Calculations on LiBe3AlC2H2 [#186] with the RPA on formation and cohesion (on r²SCAN's orbitals) yield a RPA energy of formation ΔEf of -0.29 eV atom⁻¹ and an atomisation energy per atom within the random phase approximation (RPA) of 3.97 eV atom⁻¹. With GGA-PBEsol, we obtain for chalcopyrite CaGeN2 a lowest optical phonon frequency at Γ (imaginary shown as negative) of 146.4 cm^-1. Calculations on AlIrRhY2 [#44] with r²SCAN yield a mean atomic volume of 20.1 Å^3/atom. Calculations on MnMoP [#189] with r²SCAN yield a mean Bader atomic volume of molybdenum of 13.8 Å^3, a mean Bader atomic volume of manganese of 9.8 Å^3 and a mean Bader atomic volume of phosphorus of 14.7 Å^3. With r²SCAN+U, we obtain for rutile F2Mn a maximum altermagnetic spin splitting of 0.24 eV, a mean altermagnetic band splitting of 0.058 eV and an energy by which the lowest altermagnetic ordering is favored over its best non-AM competitor of 5.2 meV per magnetic atom. With r²SCAN+rVV10, we obtain for BOS [#1] a stiffness matrix element C24 of -2.3 GPa, a stiffness matrix element C25 of 0.6 GPa, a stiffness matrix element C26 of 1.0 GPa, a stiffness matrix element C34 of -8.0 GPa, a stiffness matrix element C35 of 0.1 GPa and a stiffness matrix element C36 of 0.4 GPa. Calculations on La6P3SeS2 [C2/m] with r²SCAN+rVV10 yield a bare conduction-electron plasma energy Ep of 4.21 eV, a minimum unscreened plasma energy over polarizations of 4.07 eV, an energy of the lowest-lying plasmon of 1.56 eV, a width of the transparency window above the plasmon of 0.57 eV, a total solar absorptance of an opaque surface of 56 % and a daylight transmittance of a 10 nm film of 74 %. Calculations on C9H12O5 [#2] with r²SCAN+rVV10 yield a bulk modulus divided by modulus of rigidity of 2.05, a speed of sound (longitudinal) of 3.93 km/s, a transverse speed of sound of 2.14 km/s, a Debye-averaged speed of sound of 2.38 km/s, a Debye temperature of 353 K and a minimal lattice thermal conductivity (k_min) of 1.1 W/m-K.